Ba2Cd [I4/mmm, #139]; r²SCAN+rVV10; λ at the reflectance dip 480 nm; R_min at the reflectivity dip 41 %
Fe10OF19 [P1]; HSE06; computed electronic band gap 1.84 eV
Ca2ScPt4Ga3 [P-4m2]; r²SCAN; main component V_zz of the EFG tensor at Ca 1.14 ×10²¹ V/m²; electric field gradient asymmetry η at the calcium nucleus 0.03; Ca quadrupolar coupling constant C_Q (absolute value) 1.13 MHz; frequency of the uppermost Ca NQR line 0.242 MHz; main component V_zz of the EFG tensor at Sc 1.02 ×10²¹ V/m²; electric field gradient asymmetry η at the scandium nucleus 0.00
MgIr4 [I4/m, #87]; r²SCAN; incompressibility 267 GPa
alpha-Hg2MoO4 [C2/c]; r²SCAN+rVV10; stiffness coefficient c44 12.7 GPa; stiffness coefficient c55 55.2 GPa; stiffness coefficient c66 5.9 GPa; stiffness coefficient c15 31.6 GPa; stiffness coefficient c25 13.5 GPa; stiffness coefficient c35 51.8 GPa
Rb3Ca2NpS6 [C2/m, #12]; r²SCAN+rVV10; magnetic moment per atom 0.17 Bohr magnetons per atom
Cs3InBi2 [Ibam, #72]; r²SCAN+rVV10; magnetic moment per atom 0.00 Bohr magnetons per atom
Ga2AlP2As [I-4m2, #119]; PBEsol; atomic volume 21.0 Å^3/atom
CrMnPt2 [Pmmm, #47]; r²SCAN; E_f -0.61 eV atom⁻¹
a-Mg0.9La0.1O0.64N0.27/4H-SiC heterojunction; r²SCAN with hybrid band edges (remark: a learned potential made the glass); valence band discontinuity (hole barrier) 1.252 eV
La4AuZn [Pnma, #62]; r²SCAN; E_f -0.40 eV atom⁻¹
C13H17BrCl2N2OPtS [P-1, #2]; r²SCAN+rVV10; effective electron mass along a direction 7° from [010] 4.0 m0; electron mass 22° off the a-axis 14 m0
AgZn2AlSe4 [I-42m], self-trapped hole; r²SCAN (remark: no self-trapped carrier was found); E_trap 0.00 eV
Sr4ZnCdSi4O2S12 [P-4, #81], under uniaxial strain of +3% in the [100] direction, other dimensions fixed; optPBE-vdW; computed minimum direct band gap 3.175 eV
Ba2Sr3In4 [P-3m1, #164]; r²SCAN; worst-axis resistivity scaling figure of merit ρ_0 × λ 43.1 ×10⁻¹⁶ Ω m²
Al3NP2 [Imm2, #44], Zn_Al (next to 2 N), 1/27 substitution; HSE06 (remark: doubtful: it includes the strain energy of another functional's geometry); substitutional energy 1.81 eV